Y2ScAuN in No. 123 by r²SCAN => electronic density of states N(E_F) with SO coupling 0.48 per eV per atom
Mn2Pt9Cu in No. 123 by r²SCAN => electronic density of states N(E_F) with SO coupling 0.86 per eV per atom, cohesive energy E_c including the spin-orbit interaction 5.09 eV per atom
MnCuAu2 in No. 225 by r²SCAN => electronic density of states N(E_F) with SO coupling 0.31 per eV per atom
TiSbSe4 in C2/m by r²SCAN+rVV10 => electronic density of states N(E_F) with SO coupling 0.37 per eV per atom
Hf3Ti in Imm2 by r²SCAN => electronic density of states N(E_F) with SO coupling 0.75 per eV per atom, cohesive energy E_c including the spin-orbit interaction 5.65 eV per atom
Mn2CuSb3 in No. 115 by r²SCAN => electronic density of states N(E_F) with SO coupling 0.51 per eV per atom
Au2VBr6 in No. 15 by r²SCAN+U+rVV10 => electronic density of states N(E_F) with SO coupling 0.34 per eV per atom
AgZrSnS4 in No. 74 by r²SCAN => electronic density of states N(E_F) with SO coupling 0.31 per eV per atom